Calculated properties

ZrGeSb (space group P4/nmm, #129) by r2SCAN+rVV10 => theoretical density 7.54 g/cm3, decomposition energy ΔE_d (compound minus competing phases) 2 meV/atom, cohesive energy 4.96 eV per atom, electronic DOS g(E_F) 0.31 per eV per atom
amorphous germanium-silicon-antimony-tellurium-selenium (12 at.% Ge, 18 at.% Si, 23 at.% Sb, 26.3 at.% Te and 20.7 at.% Se) by a learned potential => mass per unit volume 4.707 g/cm3, total atomic number density 30.916 atoms/nm³, average coordination number 2.959
TbH3 (space group Pmmn) by r2SCAN => theoretical density 7.52 g/cm3; vs experiment: TbH3 (hexagonal, P-3c1): density 6.81 g/cm³
CaTi3Bi4 (space group Fmmm, #69) by r2SCAN => theoretical density 8.68 g/cm3, decomposition energy ΔE_d (compound minus competing phases) -51 meV/atom, cohesive energy 3.61 eV per atom, electronic DOS g(E_F) 0.34 per eV per atom
CaMg2N2 (space group P-3m1) by r2SCAN => theoretical density 2.97 g/cm3, decomposition energy ΔE_d (compound minus competing phases) -48 meV/atom, cohesive energy 4.00 eV per atom
ordered Mg0.75Cd0.25 (space group Fm-3m, #225) by PBEsol => theoretical density 3.615 g/cm3, mean nearest-neighbour (NN) spacing 3.024 Å, length of lattice vector a 6.983 Å, average Cd-site bond length (8 nearest neighbors) 3.024 Å
ordered Ta0.5Nb0.5S2 (space group P3m1, #156), SL with (m, n) = (4, 4) by r2SCAN+D3(BJ) => theoretical density 5.814 g/cm3, mean nearest-neighbour (NN) spacing 2.468 Å, length of lattice vector a 3.346 Å, cell parameter along the c axis 47.39 Å, average nearest-neighbor distance around Ta (CN = 6) 2.465 Å, average nearest-neighbor distance around Nb (CN = 6) 2.470 Å
amorphous antimony-tellurium-selenium-sulfur (11 at.% Sb, 39 at.% Te, 43 at.% Se and 7 at.% S) by r2SCAN+rVV10 (remark: a learned potential made the glass) => density (d) 5.131 g/cm3, Young's modulus (Y) 18.5 GPa, bond length (mean) 2.631 Å, formation energy 0.0301 eV per atom
V3C (space group Cmcm, #63) by r2SCAN => theoretical density 6.38 g/cm3, decomposition energy ΔE_d (compound minus competing phases) 29 meV/atom, cohesive energy 5.81 eV per atom, electronic DOS g(E_F) 0.46 per eV per atom
MgZr3N4 (space group Pm-3m, #221) by r2SCAN => theoretical density 6.29 g/cm3, decomposition energy ΔE_d (compound minus competing phases) -19 meV/atom, cohesive energy 6.55 eV per atom, electronic DOS g(E_F) 0.16 per eV per atom
Al2AsBi (space group I-42d, #122) by r2SCAN => theoretical density 5.174 g/cm3, mean nearest-neighbour (NN) spacing 2.546 Å, length of lattice vector a 6.023 Å, cell parameter along the c axis 11.95 Å, average Al-site bond length (4 nearest neighbors) 2.607 Å
MoAs2 (space group C2/m) by r2SCAN => theoretical density 8.02 g/cm3, decomposition energy ΔE_d (compound minus competing phases) -18 meV/atom, cohesive energy 4.06 eV per atom, electronic DOS g(E_F) 0.32 per eV per atom
Mg5CdS6 (space group C2/m, #12) by r2SCAN => theoretical density 3.26 g/cm3, decomposition energy ΔE_d (compound minus competing phases) 26 meV/atom, cohesive energy 3.79 eV per atom
RuPt3 (space group Pmmm, #47) by r2SCAN => theoretical density 19.23 g/cm3, mean nearest-neighbour (NN) spacing 2.707 Å, length of lattice vector a 2.758 Å, unit cell dimension b 3.888 Å, cell parameter along the c axis 5.529 Å, average Ru-site bond length (12 nearest neighbors) 2.741 Å
LaYBi (space group P4/nmm, #129) by r2SCAN => theoretical density 7.35 g/cm3, decomposition energy ΔE_d (compound minus competing phases) 21 meV/atom, cohesive energy 4.30 eV per atom, electronic DOS g(E_F) 0.71 per eV per atom
Sc4BiS2 (space group Pnma, #62) by r2SCAN => theoretical density 5.17 g/cm3, decomposition energy ΔE_d (compound minus competing phases) 49 meV/atom, cohesive energy 4.92 eV per atom, electronic DOS g(E_F) 0.51 per eV per atom